Simulation summary

r2SCAN+rVV10 gives cubic Co2MnSn in Fm-3m, #225 a cell volume V (16 atoms) of 208.5 Å³ and a volume per atom of 13.03 Å³. HSEsol predicts that tetragonal La2Y2In2O in I4/mmm, #139 has a volume of the unit cell of 372.9 Å³ and a number of formula units Z of 2. GGA-PBE predicts that cubic InB3N4 in P-43m, #215 has a unit cell volume of 65.31 Å³ and a number of atoms in the cell of 8. GGA-PBEsol predicts that tetragonal Sr2AgSc2Ge2VO12 in I4_1/acd, #142 has a cell volume of 2069 Å³, a number of atoms in the cell of 160 and a volume per atom of 12.93 Å³. PBE+D3(BJ) gives hexagonal InGaS2 in P6_3mc, #186 a unit cell volume of 190.4 Å³ and a number of formula units Z of 2. PBE+D3(BJ) predicts that rhombohedral ScLiH2F2 in R3m, #160 has a conventional cell volume (hexagonal axes) of 186.6 Å³ and a number of atoms in the cell of 18. r2SCAN+rVV10 predicts that triclinic C8H16CdCl4N6 in P-1, #2 has a cell volume V of 702.1 Å³ and a number of atoms in the cell of 70. GGA-PBEsol predicts that monoclinic Sr2AgAuPSb in Cm, #8 has a volume of the conventional unit cell of 601.2 Å³ and a number of formula units Z of 4. r²SCAN predicts that antifluorite Rh2P has a cell volume V (Z = 4) of 167.0 Å³ and a volume per atom of 13.92 Å³. r²SCAN predicts that Ba2ReTcO6 in Fm-3m has a conventional cell volume (Z = 4) of 526.0 Å³. r²SCAN predicts that monoclinic CdHg3Ge2Si2P8 in C2, #5 has a volume of the conventional unit cell of 708.0 Å³, a number of formula units Z of 2 and a volume per atom of 22.13 Å³. GGA-PBEsol predicts that Ni2PF in R-3m has a cell volume (hexagonal axes, Z = 3) of 129.1 Å³ and a volume per atom of 10.76 Å³. GGA-PBEsol predicts that orthorhombic Pt5Co3Al8 in Pmmm, #47 has a volume of the conventional unit cell (Z = 1) of 211.8 Å³. HSE06+D3 predicts that monoclinic CuBe2GaTe4 in Pc, #7 has a unit cell volume of 377.0 Å³ and a number of atoms in the cell of 16. r²SCAN predicts that orthorhombic MgSb2 in Immm, #71 has a unit cell volume of 314.2 Å³ and a number of atoms in the cell of 12. r2SCAN+rVV10 predicts that monoclinic WTeS in Cm, #8 has a cell volume of 401.2 Å³ and a number of atoms in the cell of 18.